Simulation summary

[r2SCAN] TaRh5Zn4 [P4/mmm]: interband imaginary permittivity ε″ at 0.5 eV = 75, interband imaginary permittivity ε″ at 0.75 eV = 49, interband imaginary permittivity ε″ at 1 eV = 33, interband imaginary permittivity ε″ at 1.25 eV = 24, interband imaginary permittivity ε″ at 1.5 eV = 21, interband imaginary permittivity ε″ at 2 eV = 19
[r2SCAN] Ca2PtZn2 [C2/c]: interband imaginary permittivity ε″ at 0.5 eV = 77, interband imaginary permittivity ε″ at 0.75 eV = 64, interband imaginary permittivity ε″ at 1 eV = 45, interband imaginary permittivity ε″ at 1.25 eV = 29, interband imaginary permittivity ε″ at 1.5 eV = 21, interband imaginary permittivity ε″ at 2 eV = 10
[r2SCAN] Ba2CuO4 [I4/mmm]: interband imaginary permittivity ε″ at 3 eV = 1.9, interband imaginary permittivity ε″ at 5 eV = 0.19
[r2SCAN] SrAl [Cmcm]: interband imaginary permittivity ε″ at 3 eV = 6.4, interband imaginary permittivity ε″ at 5 eV = 4.0
[r2SCAN] Rh5CuAl6 [Immm]: interband imaginary permittivity ε″ at 0.5 eV = 58, interband imaginary permittivity ε″ at 0.75 eV = 41, interband imaginary permittivity ε″ at 1 eV = 44, interband imaginary permittivity ε″ at 1.25 eV = 28, interband imaginary permittivity ε″ at 1.5 eV = 19, interband imaginary permittivity ε″ at 2 eV = 11
[r2SCAN] Hf6Ru5Rh [Immm]: interband imaginary permittivity ε″ at 0.5 eV = 48, interband imaginary permittivity ε″ at 0.75 eV = 37, interband imaginary permittivity ε″ at 1 eV = 27, interband imaginary permittivity ε″ at 1.25 eV = 23, interband imaginary permittivity ε″ at 1.5 eV = 21, interband imaginary permittivity ε″ at 2 eV = 18
[r2SCAN] VFe3Ni4 [I4/mmm]: interband imaginary permittivity ε″ at 0.5 eV = 49, interband imaginary permittivity ε″ at 0.75 eV = 34, interband imaginary permittivity ε″ at 1 eV = 30, interband imaginary permittivity ε″ at 1.25 eV = 35, interband imaginary permittivity ε″ at 1.5 eV = 42, interband imaginary permittivity ε″ at 2 eV = 42
[r2SCAN] Hf2Pd3 [C2/m]: interband imaginary permittivity ε″ at 0.5 eV = 51, interband imaginary permittivity ε″ at 0.75 eV = 48, interband imaginary permittivity ε″ at 1 eV = 30, interband imaginary permittivity ε″ at 1.25 eV = 21, interband imaginary permittivity ε″ at 1.5 eV = 15, interband imaginary permittivity ε″ at 2 eV = 11
[r2SCAN] Mo4Ir5Zn [P4/mmm]: interband imaginary permittivity ε″ at 0.5 eV = 50, interband imaginary permittivity ε″ at 0.75 eV = 37, interband imaginary permittivity ε″ at 1 eV = 40, interband imaginary permittivity ε″ at 1.25 eV = 38, interband imaginary permittivity ε″ at 1.5 eV = 37, interband imaginary permittivity ε″ at 2 eV = 36
[r2SCAN] CaYPtGa [Amm2]: interband imaginary permittivity ε″ at 0.5 eV = 51, interband imaginary permittivity ε″ at 0.75 eV = 52, interband imaginary permittivity ε″ at 1 eV = 41, interband imaginary permittivity ε″ at 1.25 eV = 35, interband imaginary permittivity ε″ at 1.5 eV = 29, interband imaginary permittivity ε″ at 2 eV = 12
[r2SCAN+rVV10] Y8AuTe4Se3 [R-3m]: interband imaginary permittivity ε″ at 3 eV = 4.2, interband imaginary permittivity ε″ at 5 eV = 8.1
[r2SCAN] La2NiGe [P21/m]: interband imaginary permittivity ε″ at 3 eV = 12, interband imaginary permittivity ε″ at 5 eV = 7.5
[r2SCAN] Fe9Co7 [Pm-3m]: interband imaginary permittivity ε″ at 0.5 eV = 11, interband imaginary permittivity ε″ at 0.75 eV = 14, interband imaginary permittivity ε″ at 1 eV = 37, interband imaginary permittivity ε″ at 1.25 eV = 18, interband imaginary permittivity ε″ at 1.5 eV = 19, interband imaginary permittivity ε″ at 2 eV = 19
[r2SCAN] Sc6NS5 [C2/m]: interband imaginary permittivity ε″ at 3 eV = 1.6, interband imaginary permittivity ε″ at 5 eV = 6.4
[r2SCAN] Mg3Zn4 [P63/m]: interband imaginary permittivity ε″ at 0.5 eV = 156, interband imaginary permittivity ε″ at 0.75 eV = 118, interband imaginary permittivity ε″ at 1 eV = 80, interband imaginary permittivity ε″ at 1.25 eV = 72, interband imaginary permittivity ε″ at 1.5 eV = 53, interband imaginary permittivity ε″ at 2 eV = 22
[r2SCAN] Sr2Au2Ge [C2/m]: interband imaginary permittivity ε″ at 0.5 eV = 36, interband imaginary permittivity ε″ at 0.75 eV = 36, interband imaginary permittivity ε″ at 1 eV = 29, interband imaginary permittivity ε″ at 1.25 eV = 27, interband imaginary permittivity ε″ at 1.5 eV = 22, interband imaginary permittivity ε″ at 2 eV = 12